formula  symmetry  case  theory  remark  result
CaZn2Ti2O7  Imm2, no. 44  at 300 kelvin  DFT (r2SCAN)  -  lattice thermal conductivity κ_L 5.6 W/m-K; isotopically pure lattice thermal conductivity 5.6 W/m-K; lattice thermal conductivity including grain-boundary scattering (100 nm grains) 4.3 W/m-K; thermal diffusivity due to phonons 2.1 mm²/s; C_V/V 2.71 MJ/(m³ K); heat-capacity-weighted anharmonic linewidth-to-frequency ratio in percent 2.6
BaCaGe  Pnma, no. 62  at 600 kelvin  DFT (r2SCAN)  -  lattice thermal conductivity κ_L 0.70 W/m-K; isotopically pure lattice thermal conductivity 0.71 W/m-K; lattice thermal conductivity including grain-boundary scattering (100 nm grains) 0.58 W/m-K; thermal diffusivity due to phonons 0.57 mm²/s; C_V/V 1.23 MJ/(m³ K); heat-capacity-weighted anharmonic linewidth-to-frequency ratio in percent 5.1
Ca3MoO6  R-3, no. 148  at 600 kelvin  DFT (r2SCAN)  -  lattice thermal conductivity κ_L 3.4 W/m-K; isotopically pure lattice thermal conductivity 3.4 W/m-K; lattice thermal conductivity including grain-boundary scattering (100 nm grains) 2.7 W/m-K; thermal diffusivity due to phonons 1.2 mm²/s; C_V/V 2.80 MJ/(m³ K); heat-capacity-weighted anharmonic linewidth-to-frequency ratio in percent 4.5
InAl3Te4  P63mc, no. 186  at 600 kelvin  r²SCAN+rVV10  -  lattice thermal conductivity κ_L 4.1 W/m-K; isotopically pure lattice thermal conductivity 4.3 W/m-K; lattice thermal conductivity including grain-boundary scattering (100 nm grains) 2.9 W/m-K; thermal diffusivity due to phonons 3.3 mm²/s; C_V/V 1.26 MJ/(m³ K); heat-capacity-weighted anharmonic linewidth-to-frequency ratio in percent 1.7
Cd2SiO4 (cadmium orthosilicate)  Fddd, no. 70  at 300 kelvin  DFT (r2SCAN)  -  κ_lat (a axis) 3.2 W/m-K; κ_L along b 3.4 W/m-K; phonon thermal conductivity parallel to c 4.7 W/m-K
BaNiMo2O8  R-3  at 300 K  r²SCAN+U  -  κ_lat (a axis) 1.9 W/m-K; κ_L along b 1.9 W/m-K; phonon thermal conductivity parallel to c 1.3 W/m-K
GaVO3  Cmcm  at 600 K  r²SCAN+U  -  lattice thermal conductivity κ_L 9.1 W/m-K; isotopically pure lattice thermal conductivity 9.2 W/m-K; lattice thermal conductivity including grain-boundary scattering (100 nm grains) 7.0 W/m-K; thermal diffusivity due to phonons 2.4 mm²/s; C_V/V 3.75 MJ/(m³ K); heat-capacity-weighted anharmonic linewidth-to-frequency ratio in percent 2.6
Cs2NaAsO4  P21/m, no. 11  at 300 kelvin  DFT (r2SCAN)  -  lattice thermal conductivity κ_L 0.84 W/m-K; isotopically pure lattice thermal conductivity 0.84 W/m-K; lattice thermal conductivity including grain-boundary scattering (100 nm grains) 0.72 W/m-K; thermal diffusivity due to phonons 0.47 mm²/s; C_V/V 1.77 MJ/(m³ K); heat-capacity-weighted anharmonic linewidth-to-frequency ratio in percent 6.5
Ga2GeO4  Ama2, no. 40  at 300 kelvin  DFT (r2SCAN)  -  lattice thermal conductivity κ_L 4.6 W/m-K; isotopically pure lattice thermal conductivity 4.6 W/m-K; lattice thermal conductivity including grain-boundary scattering (100 nm grains) 3.0 W/m-K; thermal diffusivity due to phonons 2.1 mm²/s; C_V/V 2.15 MJ/(m³ K); heat-capacity-weighted anharmonic linewidth-to-frequency ratio in percent 2.7
HfSnS4  P2/m, no. 10  at 300 kelvin  r²SCAN+rVV10  -  lattice thermal conductivity κ_L 5.0 W/m-K; isotopically pure lattice thermal conductivity 5.1 W/m-K; lattice thermal conductivity including grain-boundary scattering (100 nm grains) 3.1 W/m-K; thermal diffusivity due to phonons 3.1 mm²/s; C_V/V 1.64 MJ/(m³ K); heat-capacity-weighted anharmonic linewidth-to-frequency ratio in percent 3.4
InAl2P3  Cc  at 600 K  DFT (r2SCAN)  -  lattice thermal conductivity κ_L 11 W/m-K; isotopically pure lattice thermal conductivity 11 W/m-K; lattice thermal conductivity including grain-boundary scattering (100 nm grains) 4.4 W/m-K; thermal diffusivity due to phonons 5.9 mm²/s; C_V/V 1.80 MJ/(m³ K); heat-capacity-weighted anharmonic linewidth-to-frequency ratio in percent 1.1
BaLaGaO4  P212121, no. 19  at 600 kelvin  DFT (r2SCAN)  -  lattice thermal conductivity κ_L 1.3 W/m-K; isotopically pure lattice thermal conductivity 1.3 W/m-K; lattice thermal conductivity including grain-boundary scattering (100 nm grains) 1.2 W/m-K; thermal diffusivity due to phonons 0.52 mm²/s; C_V/V 2.56 MJ/(m³ K); heat-capacity-weighted anharmonic linewidth-to-frequency ratio in percent 7.0
Ga2Al2As2O9  Pbam, no. 55  at 600 kelvin  DFT (r2SCAN)  -  κ_lat (a axis) 2.7 W/m-K; κ_L along b 2.9 W/m-K
Sr2AuP  P21/m, no. 11  at 300 kelvin  r²SCAN+rVV10  -  lattice thermal conductivity κ_L 2.0 W/m-K; isotopically pure lattice thermal conductivity 2.0 W/m-K; lattice thermal conductivity including grain-boundary scattering (100 nm grains) 1.3 W/m-K; thermal diffusivity due to phonons 1.4 mm²/s; C_V/V 1.46 MJ/(m³ K); heat-capacity-weighted anharmonic linewidth-to-frequency ratio in percent 2.0
AgAuSe4  P2/c, no. 13  at 600 kelvin  DFT (r2SCAN)  -  κ_lat (a axis) 0.76 W/m-K; κ_L along b 0.39 W/m-K; phonon thermal conductivity parallel to c 1.0 W/m-K
Sr3CoScO6  R-3c, no. 167  at 300 kelvin  r²SCAN+U  -  κ_lat (a axis) 6.7 W/m-K; κ_L along b 6.7 W/m-K; phonon thermal conductivity parallel to c 14 W/m-K
Li2B4O7 (LTB)  I41cd, no. 110  at 600 kelvin  DFT (r2SCAN)  -  lattice thermal conductivity κ_L 2.2 W/m-K; isotopically pure lattice thermal conductivity 2.2 W/m-K; lattice thermal conductivity including grain-boundary scattering (100 nm grains) 2.0 W/m-K; thermal diffusivity due to phonons 0.59 mm²/s; C_V/V 3.68 MJ/(m³ K); heat-capacity-weighted anharmonic linewidth-to-frequency ratio in percent 7.5
Mn5Si3-type pentatitanium trisilicide  -  at 600 kelvin  DFT (r2SCAN)  metallic, and in good metals electrons carry most of the heat; by r2SCAN, their part is 16 W/(m K) at 300 K; the lattice part leaves out scattering by electrons, so may be too high  κ_lat (a axis) 6.7 W/m-K; κ_L along b 6.7 W/m-K; phonon thermal conductivity parallel to c 9.3 W/m-K
BaAu2SiTe4  I222, no. 23  at 300 kelvin  r²SCAN+rVV10  -  κ_lat (a axis) 0.79 W/m-K; κ_L along b 0.33 W/m-K; phonon thermal conductivity parallel to c 0.59 W/m-K
NaAlP2S6  Fdd2, no. 43  at 300 kelvin  DFT (r2SCAN)  -  lattice thermal conductivity κ_L 1.9 W/m-K; isotopically pure lattice thermal conductivity 1.9 W/m-K; lattice thermal conductivity including grain-boundary scattering (100 nm grains) 1.4 W/m-K; thermal diffusivity due to phonons 1.3 mm²/s; C_V/V 1.48 MJ/(m³ K); heat-capacity-weighted anharmonic linewidth-to-frequency ratio in percent 2.5
CaTi2O5  Pmmn, no. 59  at 600 kelvin  DFT (r2SCAN)  -  κ_lat (a axis) 4.7 W/m-K; κ_L along b 3.0 W/m-K; phonon thermal conductivity parallel to c 2.5 W/m-K
TeO3 (tellurium trioxide)  C2/m, no. 12  at 300 kelvin  r²SCAN+rVV10  -  lattice thermal conductivity κ_L 38 W/m-K; isotopically pure lattice thermal conductivity 40 W/m-K; lattice thermal conductivity including grain-boundary scattering (100 nm grains) 16 W/m-K; thermal diffusivity due to phonons 18 mm²/s; C_V/V 2.14 MJ/(m³ K); heat-capacity-weighted anharmonic linewidth-to-frequency ratio in percent 0.64
MgZr2O5  Cmcm, no. 63  at 300 kelvin  DFT (r2SCAN)  -  lattice thermal conductivity κ_L 9.4 W/m-K; isotopically pure lattice thermal conductivity 9.5 W/m-K; lattice thermal conductivity including grain-boundary scattering (100 nm grains) 5.1 W/m-K; thermal diffusivity due to phonons 4.0 mm²/s; C_V/V 2.34 MJ/(m³ K); heat-capacity-weighted anharmonic linewidth-to-frequency ratio in percent 2.6
Sr2SnO2Se2  C2/m, no. 12  at 600 kelvin  DFT (r2SCAN)  -  κ_lat (a axis) 1.9 W/m-K; κ_L along b 2.1 W/m-K; phonon thermal conductivity parallel to c 1.4 W/m-K
Rb2LuScS4  P-3m1, no. 164  at 300 kelvin  r²SCAN+rVV10  -  κ_lat (a axis) 5.2 W/m-K; κ_L along b 5.2 W/m-K; phonon thermal conductivity parallel to c 2.3 W/m-K
SrFe2(SeO3)4  P2/m, no. 10  at 300 kelvin  r²SCAN+U  -  lattice thermal conductivity κ_L 3.4 W/m-K; isotopically pure lattice thermal conductivity 3.4 W/m-K; lattice thermal conductivity including grain-boundary scattering (100 nm grains) 2.5 W/m-K; thermal diffusivity due to phonons 1.6 mm²/s; C_V/V 2.19 MJ/(m³ K); heat-capacity-weighted anharmonic linewidth-to-frequency ratio in percent 2.4
Ca4N2S  Cmcm, no. 63  at 300 kelvin  DFT (r2SCAN)  -  lattice thermal conductivity κ_L 4.2 W/m-K; isotopically pure lattice thermal conductivity 4.3 W/m-K; lattice thermal conductivity including grain-boundary scattering (100 nm grains) 3.4 W/m-K; thermal diffusivity due to phonons 2.2 mm²/s; C_V/V 1.92 MJ/(m³ K); heat-capacity-weighted anharmonic linewidth-to-frequency ratio in percent 2.5
ZnInCrS4  Imma  at 600 K  DFT (r2SCAN)  -  lattice thermal conductivity κ_L 3.8 W/m-K; isotopically pure lattice thermal conductivity 3.9 W/m-K; lattice thermal conductivity including grain-boundary scattering (100 nm grains) 2.3 W/m-K; thermal diffusivity due to phonons 1.9 mm²/s; C_V/V 2.05 MJ/(m³ K); heat-capacity-weighted anharmonic linewidth-to-frequency ratio in percent 3.1
Gd2MoO6  I41/acd  at 300 K  DFT (r2SCAN)  -  κ_lat (a axis) 3.2 W/m-K; κ_L along b 3.2 W/m-K; phonon thermal conductivity parallel to c 2.0 W/m-K
YSiTe3  P-31m  at 600 K  r²SCAN+rVV10  -  κ_lat (a axis) 2.1 W/m-K; κ_L along b 2.1 W/m-K; phonon thermal conductivity parallel to c 0.56 W/m-K
RbAsO2 (rubidium metaarsenite)  Pbcm, no. 57  at 300 kelvin  DFT (r2SCAN)  -  κ_lat (a axis) 0.77 W/m-K; κ_L along b 1.4 W/m-K; phonon thermal conductivity parallel to c 4.8 W/m-K
AgInSnS4  Imma, no. 74  at 300 kelvin  DFT (r2SCAN)  -  κ_lat (a axis) 2.3 W/m-K; κ_L along b 1.9 W/m-K; phonon thermal conductivity parallel to c 2.5 W/m-K